monoclinic Cu$_{3}$Ni$_{2}$RhO$_{6}$ (space group C2/m) / HSE / computed gap of one spin: 3.47 eV
SrCa7Mn8O23 (space group Pm) / HSE / computed gap of one spin: 3.69 eV
tetragonal Sr$_{8}$Fe$_{8}$O$_{23}$ (space group I4/mmm) / HSE / computed gap of one spin: 1.93 eV
rhombohedral Na(O$_{2}$)$_{4}$ (space group R-3m) / HSE / computed gap of one spin: 3.88 eV
tetragonal Li$_{2}$SrYF$_{8}$ (space group I-4) / HSE / computed gap of one spin: 10.38 eV